DFT results

formula	symmetry	theory	electron-phonon coupling constant λ
Sc5AsSe4	I4/m	linear response in r2SCAN	0.53
Li3Au13	Im-3m	linear response in r2SCAN	0.29
La4Zn2O	I4/mmm	linear response in r2SCAN	0.256